Computed values

PbTiO3 (space group Amm2)
functional: DFT (PBE)
conventional cell volume (Z = 2): 130.6 Å³

GaInS2Se (space group Cmc21, No. 36)
functional: SevenNet-0+D3(BJ) (machine-learned potential)
conventional cell volume (Z = 4): 464.8 Å³

Cu2NaPSe4 (space group I-42m, No. 121)
functional: DFT-LDA
conventional cell volume (Z = 2): 344.4 Å³

CaCd4Sb4Zr (space group P2/m, No. 10)
functional: RPBE
volume of the conventional unit cell: 290.8 Å³
number of formula units Z: 1

CsCuS2 (space group Immm, No. 71)
functional: r2SCAN meta-GGA
cell volume V (16 atoms): 449.0 Å³

LiBr (space group R-3)
functional: DFT (PBE)
unit cell volume (hexagonal axes, Z = 18): 1272 Å³
volume per atom: 35.32 Å³

ZrNb2Mo (space group P4/mmm)
functional: LAK
unit cell volume: 78.20 Å³
number of atoms in the cell: 4

Au2Pd3Sr (space group P6/mmm, No. 191)
functional: DFT-LDA
unit-cell volume (Z = 1): 111.3 Å³
volume per atom: 18.55 Å³

GaAl (space group P4/nmm)
functional: DFT (PBEsol)
volume of the conventional unit cell: 67.36 Å³
number of formula units Z: 2

Ga3AlP2As2 (space group Cm)
functional: GFN1-xTB (tight binding)
volume of the conventional unit cell (16 atoms): 363.5 Å³

ordered Sn0.4Si0.6 (space group Cm, No. 8)
functional: r2SCAN meta-GGA
cell volume V (20 atoms): 506.8 Å³

Mo2S8VW (space group P3m1, No. 156)
functional: PBE+D3(BJ)
volume of the conventional unit cell: 205.2 Å³
number of formula units Z: 1